First-principles data

With r²SCAN, we obtain for VPdAl2 (#123) a mean Bader basin volume (V) of 14.2 Å³, a mean Bader basin volume (Pd) of 21.0 Å³ and a mean Bader basin volume (Al) of 11.4 Å³. With r2SCAN+U, we obtain for Sc2VO5 (Pna21) a mean Bader basin volume (Sc) of 8.6 Å³, a mean Bader basin volume (V) of 6.9 Å³ and a mean Bader basin volume (O) of 12.8 Å³. Calculations on CaAu2In2 (#62) with r²SCAN yield a mean Bader basin volume (Ca) of 15.3 Å³, a mean Bader basin volume (Au) of 29.3 Å³ and a mean Bader basin volume (In) of 22.0 Å³. With r²SCAN, we obtain for calcium hexafluorozirconate (#67) a mean Bader basin volume (Ca) of 12.0 Å³, a mean Bader basin volume (Zr) of 9.2 Å³ and a mean Bader basin volume (F) of 13.5 Å³. Calculations on Sr3Ni4Al2 (#12) with r²SCAN yield a mean Bader basin volume (Sr) of 20.8 Å³, a mean Bader basin volume (Ni) of 25.1 Å³ and a mean Bader basin volume (Al) of 15.0 Å³. Calculations on BaPd3Sn2 (#191) with r²SCAN yield a mean Bader basin volume (Ba) of 26.9 Å³, a mean Bader basin volume (Pd) of 22.4 Å³ and a mean Bader basin volume (Sn) of 20.8 Å³. With r²SCAN, we obtain for ZrAgZn (#194) a mean Bader basin volume (Zr) of 15.8 Å³, a mean Bader basin volume (Ag) of 20.9 Å³ and a mean Bader basin volume (Zn) of 16.1 Å³. With r2SCAN+U, we obtain for AlCrAsO6 (#163) a mean Bader basin volume (Al) of 3.1 Å³, a mean Bader basin volume (Cr) of 7.3 Å³, a mean Bader basin volume (As) of 5.7 Å³ and a mean Bader basin volume (O) of 11.0 Å³. With r²SCAN, we obtain for Zr2Zn2Ga (#65) a mean Bader basin volume (Zr) of 16.2 Å³, a mean Bader basin volume (Zn) of 17.0 Å³ and a mean Bader basin volume (Ga) of 21.3 Å³. With r²SCAN, we obtain for TiNi14Si (#123) a mean Bader basin volume (Ti) of 8.6 Å³, a mean Bader basin volume (Ni) of 10.8 Å³ and a mean Bader basin volume (Si) of 11.1 Å³. With r²SCAN, we obtain for Sr2Pt4GaSi3 (#115) a mean Bader basin volume (Sr) of 16.8 Å³, a mean Bader basin volume (Pt) of 24.5 Å³, a mean Bader basin volume (Ga) of 13.9 Å³ and a mean Bader basin volume (Si) of 13.6 Å³. With r2SCAN+rVV10, we obtain for ScTeCl (#59) a mean Bader basin volume (Sc) of 11.1 Å³, a mean Bader basin volume (Te) of 41.1 Å³ and a mean Bader basin volume (Cl) of 33.2 Å³. Calculations on β-magnesium silver antimonide with r²SCAN yield a mean Bader basin volume (Mg) of 7.1 Å³, a mean Bader basin volume (Ag) of 21.2 Å³ and a mean Bader basin volume (Sb) of 38.3 Å³. Calculations on Ba2Pd6AuSi (#12) with r²SCAN yield a mean Bader basin volume (Ba) of 26.0 Å³, a mean Bader basin volume (Pd) of 21.3 Å³, a mean Bader basin volume (Au) of 25.3 Å³ and a mean Bader basin volume (Si) of 12.5 Å³. Calculations on LaYRhGa (#38) with r²SCAN yield a mean Bader basin volume (La) of 24.3 Å³, a mean Bader basin volume (Y) of 17.7 Å³, a mean Bader basin volume (Rh) of 28.6 Å³ and a mean Bader basin volume (Ga) of 26.4 Å³. With r2SCAN+rVV10, we obtain for InTi3Te6 (#11) a mean Bader basin volume (In) of 26.0 Å³, a mean Bader basin volume (Ti) of 11.3 Å³ and a mean Bader basin volume (Te) of 35.3 Å³.